First-principles data

With DFT-r2SCAN, we obtain for Zr2BSe [P6_3/mmc, No. 194] a density of 6.43 g/cm3, an atomization energy per atom of 6.27 eV atom⁻¹ and a DOS at EF of 0.42 per eV per atom.

With r2SCAN+D4, we obtain for SbNTeO7 [C2] a density of 4.39 g/cm3 and a decomposition energy ΔEd (compound minus competing phases) of 87 meV/atom.

Calculations on Ca5Mn2AgBi5 [C2] with r2SCAN+rVV10 yield an energy by which FM order is favored over the best competing order of -65 meV per magnetic atom.

Calculations on GaP ((001) in-plane biaxial strain of +1%, no out-of-plane cell relaxation) with DFT-PBE yield an electron effective mass of 0.34 m0. In the lab, GaP (F-43m) shows an electron mass of 0.25 m_e (n-type, cyclotron mass, B along [100], pulsed-field cyclotron resonance).

Calculations on Sc2Hf3Ti7N12 [P4/mmm] (compare: mixture) with BEEF-vdW yield a BEEF-vdW formation energy of -1.652 eV atom⁻¹, a formation energy uncertainty from the BEEF-vdW ensemble of 0.233 eV atom⁻¹, an uncertainty in the energy above the competing-phase mixture of 9 meV/atom and a fraction of the ensemble in which it is lower in energy than the mixture of competing phases of 0.0 %.

With PET-OMAD-S (machine-learned potential), we obtain for hcp Li [P63/mmc] a frequency of the lowest Γ-point optical mode (negative values denote imaginary frequencies) of 126.2 cm-1.

Calculations on Cu2AgAu [P4/mmm, No. 123] with EAM (force field) yield a polycrystalline shear modulus in the Voigt-Reuss-Hill approximation of 28.18 GPa, a Young's modulus E in the Hill approximation of 78.67 GPa, an elastic modulus C11 of 174.4 GPa, an elastic modulus C12 of 101.4 GPa, an elastic modulus C13 of 123.3 GPa and an elastic modulus C33 of 122.1 GPa.

Calculations on an atomically thin sheet of SnNbSeS3 [Pm, No. 6] (thickness 1 layer) with PBE+D3(BJ) yield a cleavage energy of 0.4 J/m^2.

Calculations on half-Heusler MgLiP [F-43m, No. 216] with DFT-HSE06 yield a calculated Eg (direct) of 3.31 eV, a density of 1.93 g/cm3 and a decomposition energy ΔEd (compound minus competing phases) of -87 meV/atom.

Calculations on InNa [Fd-3m, No. 227] with DFT-r2SCAN yield a room-temperature resistivity of 28 μΩ-cm.

With DFT-PBEsol, we obtain for MoWGe4 [P4/mmm, No. 123] a V/N of 15 Å³ per atom.

With DFT (LDA), we obtain for Al3GaAs4 [P-43m, No. 215] a calculated band gap Eg of 1.0 eV. As measured, Ga0.25Al0.75As (alloy, F-43m) has a band gap of 2.0 eV (300 K, indirect, Schottky barrier photoresponse).